Simulation summary

[PET-OMat-S (machine-learned potential)] trinickel silicide (Ni₃Si) in I4/mmm: volume of the conventional unit cell (8 atoms) = 85.81 Å³
[r²SCAN] chalcopyrite copper indium diselenide in I4̄2d: unit-cell volume (16 atoms) = 393.0 Å³
[GFN1-xTB (tight binding)] 1T-NbS2 in P-3m1: cell volume V = 45.90 Å³, number of atoms in the cell = 3, volume per atom = 15.30 Å³
[SevenNet-l3i5 (machine-learned potential)] Ni₃Mn₃AsP₂ in P6̄ (remark: not the ground state): cell volume (Z = 1) = 107.4 Å³, volume per atom = 11.93 Å³
[r²SCAN] rhombohedral LaGaO3 in R-3c: cell volume V (hexagonal axes, Z = 6) = 354.4 Å³
[GGA-PBEsol] Ag₅In₃O₄ in C2/m: conventional cell volume (Z = 2) = 442.3 Å³, volume per atom = 18.43 Å³
[r²SCAN] potassium sulfate (K₂SO₄) in Fd3̄m: unit cell volume (56 atoms) = 831.6 Å³
[GGA-PBEsol] Al₅P₄Sb in Imm2: unit cell volume = 438.8 Å³, number of formula units Z = 2
[HSE06+D3(BJ)] BiSb₃Se₄Te₂ in Cm: unit-cell volume = 549.0 Å³, number of atoms in the cell = 20, volume per atom = 27.45 Å³
[MACE-MPA-0 (machine-learned potential)] Ni₂FeMo in Pmmm: cell volume = 49.18 Å³, number of formula units Z = 1
[r²SCAN] Hf₂Ge₂AsTe in P4mm: unit cell volume = 119.0 Å³, number of atoms in the cell = 6, volume per atom = 19.84 Å³
[MACE-MPA-0 (machine-learned potential)] zinc chloride (ZnCl₂) in I4̄2d: unit cell volume (12 atoms) = 356.5 Å³
[SCAN] RhGe in Pnma: conventional cell volume (8 atoms) = 118.5 Å³
[SOGGA] Sn₂Pb₂S₃Se in Pm: unit-cell volume (8 atoms) = 199.0 Å³, volume per atom = 24.88 Å³
[r²SCAN] Sr3Mn2As2Te2 in R-3m: cell volume V (hexagonal axes) = 793.0 Å³, number of formula units Z = 3
[GGA-PBEsol] TiNiPd2 in P4/mmm: unit cell volume (4 atoms) = 53.79 Å³
[rev-vdW-DF2] SnSb₂Se₂Te₂ in R3m: unit-cell volume (hexagonal axes) = 630.9 Å³, number of formula units Z = 3
[r²SCAN] Mo₆KN₉ in P6̄2m: unit cell volume (Z = 1) = 209.3 Å³
[r²SCAN] Lu2Si2O7 in C2/m: volume of the conventional unit cell (22 atoms) = 275.9 Å³
[MACE-MPA-0 (machine-learned potential)] ScY₄SiTe₅ in C2/m: cell volume = 669.2 Å³, number of atoms in the cell = 22, volume per atom = 30.42 Å³
[HSE] Ta₂Sr₃O₈ in C2/c: volume of the unit cell = 796.1 Å³, number of atoms in the cell = 52
[GGA-PBE] VMoSe2 in P-3m1 (remark: doubtful): volume of the conventional unit cell = 65.25 Å³, number of formula units Z = 1
[r2SCAN+U] Cu₃₁YCa₁₆O₆₄ in P1: unit-cell volume (112 atoms) = 1235 Å³, volume per atom = 11.03 Å³
[PW91] wurtzite aluminum antimonide: volume of the conventional unit cell = 119.7 Å³, number of formula units Z = 2, volume per atom = 29.92 Å³
[r²SCAN] TiK₂RbCl₆ in R3̄: conventional cell volume (hexagonal axes) = 931.5 Å³, number of formula units Z = 3, volume per atom = 31.05 Å³
[SevenNet-l3i5+D3(BJ) (machine-learned potential)] TiPbBa₂O₆ in Fm3̄m: conventional cell volume (40 atoms) = 578.4 Å³
[r²SCAN] RuNb₅Ge₂ in P4̄m2: unit-cell volume = 130.5 Å³, number of atoms in the cell = 8, volume per atom = 16.32 Å³
[DFT-LDA] AlTlCu₂SeS₃ in P1: conventional cell volume = 161.2 Å³, number of formula units Z = 1
[PET-OMat-S (machine-learned potential)] BAlAsN in P3m1: unit cell volume = 50.74 Å³, number of atoms in the cell = 4
[r²SCAN] HgLi₈ in I4/mmm: conventional cell volume = 343.1 Å³, number of formula units Z = 2
[r²SCAN] Rh₃MgB in Amm2: volume of the conventional unit cell (10 atoms) = 132.2 Å³, volume per atom = 13.22 Å³
[MACE-MPA-0 (machine-learned potential)] Ir₆ScAsP₃ in P6̄: conventional cell volume = 165.7 Å³, number of formula units Z = 1